Simulation summary

## LaCuSnSeS2 (space group #63)
DFT (r2SCAN) results
Vzz at the S nucleus: 2.42 ×10²¹ V/m²
S-site field-gradient asymmetry parameter: 0.36
abs(CQ) for S: 4.06 MHz
highest S NQR frequency: 2.07 MHz

## MgSbS2Br (space group #12)
r²SCAN+rVV10 results
Vzz at the Sb nucleus: -22.7 ×10²¹ V/m²
Sb-site field-gradient asymmetry parameter: 0.08
abs(CQ) for Sb: 298 MHz
highest Sb NQR frequency: 89.3 MHz
Vzz at the Br nucleus: -9.33 ×10²¹ V/m²
Br-site field-gradient asymmetry parameter: 0.15

## La2C3 (space group #220)
DFT (r2SCAN) results
Vzz at the La nucleus: -8.88 ×10²¹ V/m²
La-site field-gradient asymmetry parameter: 0.00
abs(CQ) for La: 44.2 MHz
highest La NQR frequency: 9.48 MHz
Vzz at the C nucleus: -4.67 ×10²¹ V/m²
C-site field-gradient asymmetry parameter: 0.14

## BaAg2F6 (space group C2/c)
DFT (r2SCAN) results
Vzz at the Ag nucleus: -9.27 ×10²¹ V/m²
Ag-site field-gradient asymmetry parameter: 0.05
Vzz at the Ba nucleus: 7.08 ×10²¹ V/m²
Ba-site field-gradient asymmetry parameter: 0.32
abs(CQ) for Ba: 40.4 MHz
highest Ba NQR frequency: 20.6 MHz